Simulation summary

r2SCAN+SOC gives n-type conduction in chalcopyrite copper gallium selenide [#122] (remark: The undoped crystal's own electrons and holes change the coefficient by 10 μV/K or more up to 10¹⁸ per cm³ at 900 K, and the second set's often at heavier doping and lower temperature too. Those values hang on the gap, and on giving electrons and holes the same relaxation time. r2SCAN usually makes a gap too narrow. HSE06 gives these bands a gap of 1.30 eV) a highest power factor over relaxation time (300 K) of 1.1 ×10¹⁰ W/(m K² s), a highest power factor over relaxation time (600 K) of 2.9 ×10¹⁰ W/(m K² s) and a highest power factor over relaxation time (900 K) of 5.6 ×10¹⁰ W/(m K² s).
HSE06+SOC predicts that p-type conduction in tetragonal Mg3PN [#127] has a highest power factor over relaxation time (with a coefficient of at least 100 microvolt per K, 600 K) of 18 ×10¹⁰ W/(m K² s).
r2SCAN+SOC predicts that p-type conduction in rhombohedral ZnAlSbTe [#160] has a highest power factor over relaxation time (300 K) of 5.1 ×10¹⁰ W/(m K² s), a highest power factor over relaxation time (600 K) of 16 ×10¹⁰ W/(m K² s) and a highest power factor over relaxation time (900 K) of 31 ×10¹⁰ W/(m K² s).
r2SCAN+SOC gives electrons in β-Li2SO4 [P21/c] a highest power factor over relaxation time (300 K) of 3.3 ×10¹⁰ W/(m K² s), a highest power factor over relaxation time (600 K) of 9.2 ×10¹⁰ W/(m K² s) and a highest power factor over relaxation time (900 K) of 16 ×10¹⁰ W/(m K² s).